Computed values

r2SCAN+U predicts that orthorhombic FeY₃O₆ (Cmc2₁) (300 K) has a lattice contribution to the thermal conductivity along a within one grain of size 100 nm of 3.3 W m-1 K-1, a b-axis lattice thermal conductivity of a single 100 nm grain of 2.8 W m-1 K-1 and a κL along c in a single 100 nm grain of 4.6 W m-1 K-1. DFT (r2SCAN) predicts that orthorhombic ZrLu₂O₅ (Cmcm) (600 K) has a lattice contribution to the thermal conductivity along a within one grain of size 100 nm of 4.4 W m-1 K-1, a b-axis lattice thermal conductivity of a single 100 nm grain of 2.8 W m-1 K-1 and a κL along c in a single 100 nm grain of 4.2 W m-1 K-1. DFT (r2SCAN) gives BaZr2O5 (C2/m) (at 300 K) a lattice contribution to the thermal conductivity along a within one grain of size 100 nm of 1.1 W m-1 K-1, a b-axis lattice thermal conductivity of a single 100 nm grain of 2.4 W m-1 K-1 and a κL along c in a single 100 nm grain of 1.4 W m-1 K-1. r2SCAN+rVV10 gives rhombohedral indium(II) telluride (InTe) (R3̄m) (600 K) a lattice contribution to the thermal conductivity along a within one grain of size 100 nm of 1.9 W m-1 K-1, a b-axis lattice thermal conductivity of a single 100 nm grain of 1.9 W m-1 K-1 and a κL along c in a single 100 nm grain of 0.37 W m-1 K-1. DFT (r2SCAN) predicts that tetragonal AgCsF₃ (I4/mcm) (300 K) has a lattice contribution to the thermal conductivity along a within one grain of size 100 nm of 1.1 W m-1 K-1, a b-axis lattice thermal conductivity of a single 100 nm grain of 1.1 W m-1 K-1 and a κL along c in a single 100 nm grain of 2.3 W m-1 K-1. DFT (r2SCAN) gives trigonal Ca₁₀As₆O₂₄Se (P3̄) (300 K) a lattice contribution to the thermal conductivity along a within one grain of size 100 nm of 1.2 W m-1 K-1, a b-axis lattice thermal conductivity of a single 100 nm grain of 1.2 W m-1 K-1 and a κL along c in a single 100 nm grain of 1.4 W m-1 K-1. DFT (r2SCAN) gives hexagonal magnesium monoxide (MgO) (P6₃mc) (600 K) a lattice contribution to the thermal conductivity along a within one grain of size 100 nm of 32 W m-1 K-1, a b-axis lattice thermal conductivity of a single 100 nm grain of 32 W m-1 K-1 and a κL along c in a single 100 nm grain of 26 W m-1 K-1. DFT (r2SCAN) predicts that orthorhombic TaInBa₄O₈ (Cmmm) (300 K) has a lattice contribution to the thermal conductivity along a within one grain of size 100 nm of 2.7 W m-1 K-1, a b-axis lattice thermal conductivity of a single 100 nm grain of 2.0 W m-1 K-1 and a κL along c in a single 100 nm grain of 2.6 W m-1 K-1.